Computed values

[r²SCAN] Sc2Mg2Ag2CdTl [P-4m2]: electrons per atom (filled shells, Sc 3d) = 2.1, band centre from the Fermi level (filled shells, Sc 3d) = -1.58 eV, electrons per atom (filled shells, Ag 4d) = 9.8, band centre from the Fermi level (filled shells, Ag 4d) = -5.19 eV, electrons per atom (filled shells, Cd 4d) = 9.9, band centre from the Fermi level (filled shells, Cd 4d) = -9.16 eV
[r²SCAN] Li2ZnSi [P6_3/mmc, No. 194]: electrons per atom (filled shells, Zn 3d) = 10, band centre from the Fermi level (filled shells, Zn 3d) = -7.76 eV, electrons per atom (filled shells, Si 3p) = 4.3, band centre from the Fermi level (filled shells, Si 3p) = -2.56 eV
[r²SCAN] YOsPO [P4/nmm, No. 129]: electrons per atom (filled shells, Y 4d) = 1.4, band centre from the Fermi level (filled shells, Y 4d) = -4.51 eV, electrons per atom (filled shells, Os 5d) = 7.2, band centre from the Fermi level (filled shells, Os 5d) = -3.09 eV, electrons per atom (filled shells, P 3p) = 3.4, band centre from the Fermi level (filled shells, P 3p) = -4.78 eV
[r²SCAN] Ag4RhF7 [C2/m]: electrons per atom (filled shells, Ag 4d) = 9.9, band centre from the valence band top (filled shells, Ag 4d) = -1.47 eV, electrons per atom (filled shells, Rh 4d) = 7.1, band centre from the valence band top (filled shells, Rh 4d) = -2.33 eV, electrons per atom (filled shells, F 2p) = 5.6, band centre from the valence band top (filled shells, F 2p) = -4.39 eV
[r2SCAN+U] Co2Mn3Cr3O16 [Cm, No. 8]: electrons per atom (filled shells, O 2p) = 4.8, band centre from the Fermi level (filled shells, O 2p) = -3.48 eV
[r²SCAN] MgHfZrIn [P4/nmm, No. 129]: electrons per atom (filled shells, Hf 5d) = 3.0, band centre from the Fermi level (filled shells, Hf 5d) = -1.59 eV, electrons per atom (filled shells, Zr 4d) = 3.4, band centre from the Fermi level (filled shells, Zr 4d) = -1.44 eV, electrons per atom (filled shells, In 5s) = 1.2, band centre from the Fermi level (filled shells, In 5s) = -6.30 eV
[r²SCAN] Ag2NiCr2S6 [C2/m]: electrons per atom (filled shells, Ag 4d) = 9.8, band centre from the valence band top (filled shells, Ag 4d) = -3.74 eV, electrons per atom (filled shells, Ni 3d) = 8.4, band centre from the valence band top (filled shells, Ni 3d) = -3.03 eV, electrons per atom (filled shells, Cr 3d) = 4.7, band centre from the valence band top (filled shells, Cr 3d) = -2.24 eV
[r²SCAN] TiCoRuZn [F-43m, No. 216]: electrons per atom (filled shells, Zn 3d) = 9.9, band centre from the Fermi level (filled shells, Zn 3d) = -6.84 eV
[r²SCAN] Zr2CoRu [Fm-3m, No. 225]: electrons per atom (filled shells, Zr 4d) = 3.0, band centre from the Fermi level (filled shells, Zr 4d) = -2.57 eV, electrons per atom (filled shells, Co 3d) = 7.8, band centre from the Fermi level (filled shells, Co 3d) = -2.33 eV, electrons per atom (filled shells, Ru 4d) = 7.4, band centre from the Fermi level (filled shells, Ru 4d) = -2.73 eV
[r2SCAN+U] Rb2GaPu3O12 [C2/m, No. 12]: electrons per atom (filled shells, Pu 6d) = 1.6, band centre from the valence band top (filled shells, Pu 6d) = -3.55 eV, electrons per atom (filled shells, Pu 5f) = 4.7, band centre from the valence band top (filled shells, Pu 5f) = -2.07 eV, electrons per atom (filled shells, O 2p) = 4.5, band centre from the valence band top (filled shells, O 2p) = -2.55 eV
[r2SCAN+rVV10] Rb2Tl2Cl5 [Ima2, No. 46]: electrons per atom (filled shells, Rb 4p) = 6.0, band centre from the Fermi level (filled shells, Rb 4p) = -10.81 eV, electrons per atom (filled shells, Tl 6s) = 1.7, band centre from the Fermi level (filled shells, Tl 6s) = -4.64 eV, electrons per atom (filled shells, Tl 6p) = 1.0, electrons per atom (filled shells, Cl 3p) = 5.5
[r2SCAN+rVV10] Rb4AgAuBi2 [C2/m, No. 12]: electrons per atom (filled shells, Rb 4p) = 6.0, band centre from the valence band top (filled shells, Rb 4p) = -12.08 eV, electrons per atom (filled shells, Ag 4d) = 9.9, band centre from the valence band top (filled shells, Ag 4d) = -3.94 eV, electrons per atom (filled shells, Au 5d) = 9.8, band centre from the valence band top (filled shells, Au 5d) = -3.39 eV
[r²SCAN] CaYNi2Ge4 [Amm2]: electrons per atom (filled shells, Ge 4p) = 3.1, band centre from the Fermi level (filled shells, Ge 4p) = -3.43 eV
[r2SCAN+rVV10] Ba2AgBi2 [C2/m]: electrons per atom (filled shells, Ba 5p) = 6.0, band centre from the Fermi level (filled shells, Ba 5p) = -14.24 eV, electrons per atom (filled shells, Ag 4d) = 9.9, band centre from the Fermi level (filled shells, Ag 4d) = -5.23 eV, electrons per atom (filled shells, Bi 6s) = 1.8, band centre from the Fermi level (filled shells, Bi 6s) = -10.72 eV
[r²SCAN] Cr2GeN [Cmcm]: electrons per atom (filled shells, Cr 3d) = 4.8, band centre from the Fermi level (filled shells, Cr 3d) = -2.74 eV, electrons per atom (filled shells, Ge 4s) = 1.4, band centre from the Fermi level (filled shells, Ge 4s) = -9.31 eV, electrons per atom (filled shells, Ge 4p) = 2.8, band centre from the Fermi level (filled shells, Ge 4p) = -4.01 eV
[r²SCAN] Nb4Fe3Si5 [Amm2, No. 38]: electrons per atom (filled shells, Nb 4d) = 4.4, band centre from the Fermi level (filled shells, Nb 4d) = -2.61 eV, electrons per atom (filled shells, Fe 3d) = 6.9, band centre from the Fermi level (filled shells, Fe 3d) = -2.54 eV, electrons per atom (filled shells, Si 3p) = 2.9, band centre from the Fermi level (filled shells, Si 3p) = -4.94 eV
[r2SCAN+rVV10] Na6AuBr8 [I4/mmm, No. 139]: electrons per atom (filled shells, Au 5d) = 9.5, band centre from the valence band top (filled shells, Au 5d) = -3.34 eV, electrons per atom (filled shells, Br 4p) = 5.6, band centre from the valence band top (filled shells, Br 4p) = -2.25 eV
[r2SCAN+rVV10] K2Pb2USe6 [C2/m, No. 12]: electrons per atom (filled shells, U 5f) = 2.8, band centre from the valence band top (filled shells, U 5f) = -0.97 eV, electrons per atom (filled shells, Se 4p) = 4.5, band centre from the valence band top (filled shells, Se 4p) = -1.63 eV
[r²SCAN] MgTi4Pt5 [P4/mmm, No. 123]: electrons per atom (filled shells, Ti 3d) = 2.8, band centre from the Fermi level (filled shells, Ti 3d) = -2.22 eV, electrons per atom (filled shells, Pt 5d) = 9.0, band centre from the Fermi level (filled shells, Pt 5d) = -4.09 eV
[r2SCAN+rVV10] ScCr2Te4 [C2/m, No. 12]: electrons per atom (filled shells, Te 5p) = 4.6, band centre from the Fermi level (filled shells, Te 5p) = -3.30 eV
[r2SCAN+rVV10] Sc5SiTe5 [C2/m, No. 12]: electrons per atom (filled shells, Te 5p) = 4.6, band centre from the Fermi level (filled shells, Te 5p) = -3.51 eV
[r²SCAN] IrAlSi [Amm2, No. 38]: electrons per atom (filled shells, Ir 5d) = 8.1, band centre from the Fermi level (filled shells, Ir 5d) = -3.84 eV, electrons per atom (filled shells, Al 3p) = 2.0, band centre from the Fermi level (filled shells, Al 3p) = -5.03 eV, electrons per atom (filled shells, Si 3p) = 2.8, band centre from the Fermi level (filled shells, Si 3p) = -4.62 eV
[r2SCAN+rVV10] TlScSe2 [P6_3/mmc, No. 194]: electrons per atom (filled shells, Tl 6s) = 1.9, band centre from the valence band top (filled shells, Tl 6s) = -5.33 eV, electrons per atom (filled shells, Tl 6p) = 1.0, electrons per atom (filled shells, Sc 3d) = 1.6, electrons per atom (filled shells, Se 4p) = 4.7, band centre from the valence band top (filled shells, Se 4p) = -2.97 eV
[r²SCAN] Y2Pd3PtAl2 [P3m1]: electrons per atom (filled shells, Y 4d) = 1.9, band centre from the Fermi level (filled shells, Y 4d) = -2.65 eV, electrons per atom (filled shells, Pd 4d) = 9.3, band centre from the Fermi level (filled shells, Pd 4d) = -3.50 eV, electrons per atom (filled shells, Pt 5d) = 9.0, band centre from the Fermi level (filled shells, Pt 5d) = -3.69 eV